Q: What does SevenNet-0 (machine-learned potential) give for Cu1 O4 Ru1 (P2_1/c)?
A: The cell volume (Z = 2) is 126.0 Å³.

Q: What does r²SCAN give for Ba1 Br1 O3 Sb1 (R-3)?
A: The cell volume (hexagonal axes, Z = 6) is 775.8 Å³.

Q: What does r²SCAN give for Cu1 La5 Pb3 (P6_3/mcm)?
A: The cell volume is 580.7 Å³, the number of formula units Z is 2 and the volume per atom is 32.26 Å³.

Q: What does PET-OMat-S (machine-learned potential) give for ordered In0.25Ga0.75As0.5Sb0.5 (Pmm2)?
A: The cell volume is 226.7 Å³ and the number of atoms in the cell is 8.

Q: What does r²SCAN give for Ga3ScO6 (R32)?
A: The cell volume (hexagonal axes, Z = 6) is 609.4 Å³ and the volume per atom is 10.16 Å³.

Q: What does Stillinger-Weber (force field) give for ordered Cd0.5Zn0.5S (R3m)?
A: The cell volume (hexagonal axes) is 265.9 Å³, the number of atoms in the cell is 12 and the volume per atom is 22.16 Å³.

Task: estimate the r²SCAN result for O6 Re1 Ta1 (R3).
Answer: cell volume (hexagonal axes, 24 atoms) 324.2 Å³ and volume per atom 13.51 Å³

Task: estimate the r²SCAN result for SrCaSn4 (F-43m).
Answer: cell volume 708.7 Å³ and number of formula units Z 4

Task: estimate the r²SCAN result for C2 Ni1 Ti4 (Cmcm).
Answer: cell volume (28 atoms) 346.1 Å³

Task: estimate the r2SCAN+SOC result for Ba1 Bi1 Br1 Mg1 (R-3m).
Answer: cell volume (hexagonal axes, 24 atoms) 864.3 Å³ and volume per atom 36.01 Å³

Task: estimate the MACE-MPA-0 (machine-learned potential) result for Cu4Zn2SiGeS4Te4 (Amm2).
Answer: cell volume 740.2 Å³ and number of atoms in the cell 32

Q: What does r²SCAN give for CaSn2Te3 (P-3m1)?
A: The cell volume (6 atoms) is 197.2 Å³.